According to r2SCAN+rVV10 with HSE06 band edges, a Se antisite on the W site in ordered W$_{0.5}$Mo$_{0.5}$Se$_{2}$ (space group P$\bar{6}$m2, no. 187) (growth conditions giving the lowest defect formation energy) (remark: further charges may be stable) has a formation energy at the VBM for charge state +2 of 3.38 eV, a formation energy at the VBM for charge state +1 of 3.08 eV, a formation energy at the VBM for charge state 0 of 3.00 eV, a formation energy at the VBM for charge state -1 of 3.88 eV and a formation energy at the VBM for charge state -2 of 5.64 eV. According to r2SCAN+rVV10 with HSE06 band edges, a Ba vacancy defect in Ba$_{2}$MgBi$_{2}$ (space group Cmc2$_{1}$, no. 36) (4a site at x = 0, y = 0.03, z = 0, growth conditions giving the lowest defect formation energy) (remark: further charges may be stable) has a formation energy at the VBM for charge state -2 of 2.63 eV. According to r2SCAN+rVV10 with HSE06 band edges, N at the O position in orthorhombic V$_{2}$O$_{5}$ (space group Pmmn, no. 59) (4e site, x = 0.25, y = 0.1, z = 0.49, in the growth limit that most favours the defect) has a formation energy at the VBM for charge state +3 of -2.20 eV, a formation energy at the VBM for charge state 0 of 4.82 eV and a formation energy at the VBM for charge state -1 of 6.74 eV. At the r2SCAN with HSE06 band edges level, Li at the Ca position in Ca$_{4}$GeP$_{4}$ (space group P4$_{2}$/nmc, no. 137) (growth conditions giving the lowest defect formation energy) (remark: further charges may be stable) shows a formation energy at the VBM for charge state +1 of 2.03 eV, a formation energy at the VBM for charge state 0 of 1.67 eV and a formation energy at the VBM for charge state -1 of 1.91 eV. According to r2SCAN with HSE06 band edges, La vacancy in La2TiO5 (space group Pnma) (site 4c at 0.14 0.25 0.56, in the growth that favours it most) (remark: further charges may be stable) has a formation energy at the VBM for charge state +3 of 2.45 eV, a formation energy at the VBM for charge state +2 of 2.66 eV, a formation energy at the VBM for charge state +1 of 3.90 eV, a formation energy at the VBM for charge state 0 of 5.03 eV, a formation energy at the VBM for charge state -1 of 6.26 eV and a formation energy at the VBM for charge state -3 of 9.37 eV. At the r2SCAN with HSE06 band edges level, a Sn vacancy defect in ordered MgSn$_{0.5}$Si$_{0.5}$P$_{2}$ (space group I$\bar{4}$, no. 82) (growth conditions giving the lowest defect formation energy) (remark: further charges may be stable) shows a formation energy at the VBM for charge state -2 of 7.17 eV, a formation energy at the VBM for charge state -3 of 9.23 eV and a formation energy at the VBM for charge state -4 of 11.57 eV. At the r2SCAN+rVV10 with HSE06 band edges level, F at the Te position in 3R-MoTe$_{2}$ (3a site at x = 0, y = 0, z = 0.25, growth conditions giving the lowest defect formation energy) shows a formation energy at the VBM for charge state +1 of 1.10 eV, a formation energy at the VBM for charge state 0 of 1.88 eV and a formation energy at the VBM for charge state -1 of 3.10 eV. At the r2SCAN with HSE06 band edges level, a Ca antisite on the Zr site in Ca$_{2}$Zr$_{3}$O$_{8}$ (space group C2/m, no. 12) (2a site at x = 0, y = 0, z = 0, growth conditions giving the lowest defect formation energy) (remark: further charges may be stable) shows a formation energy at the VBM for charge state 0 of 3.94 eV, a formation energy at the VBM for charge state -1 of 4.92 eV and a formation energy at the VBM for charge state -2 of 6.32 eV. At the r2SCAN with HSE06 band edges level, a Fe vacancy defect in FeAs$_{4}$ (space group C222$_{1}$, no. 20) (growth conditions giving the lowest defect formation energy) (remark: further charges may be stable) shows a formation energy at the VBM for charge state -2 of 3.05 eV. At the r2SCAN with HSE06 band edges level, a native Na interstitial in NaSn$_{2}$(PO$_{4}$)$_{3}$ (space group R$\bar{3}$c, no. 167) (growth conditions giving the lowest defect formation energy) shows a formation energy at the VBM for charge state +1 of -3.00 eV. According to r2SCAN with HSE06 band edges, Mg at the Y position in Y$_{3}$CuGeS$_{7}$ (space group P6$_{3}$, no. 173) (growth conditions giving the lowest defect formation energy) (remark: further charges may be stable) has a formation energy at the VBM for charge state +1 of 1.69 eV, a formation energy at the VBM for charge state 0 of 1.47 eV and a formation energy at the VBM for charge state -1 of 2.10 eV. At the r2SCAN with HSE06 band edges level, O vacancy in LaZnSbO (space group P4/nmm) (in the growth that favours it most) (remark: further charges may be stable) shows a formation energy at the VBM for charge state +2 of 1.49 eV and a formation energy at the VBM for charge state +1 of 1.01 eV.